Within perturbation theory (r2SCAN), Al2 Ga1 In1 Sb4 (I4̄, tetragonal) (temperature: 900, bands: hse06, carriers: electrons, doping: 19) is found to have a high-frequency dielectric constant ε∞ used in the AMSET calculation of 12.1.
Cd2 Mg1 Sb4 Zn1 (P2₁, monoclinic) (temperature: 600, bands: hse06, carriers: electrons, doping: 19) was studied in perturbation theory (r2SCAN), where its high-frequency dielectric constant ε∞ used in the AMSET calculation equals 18.5.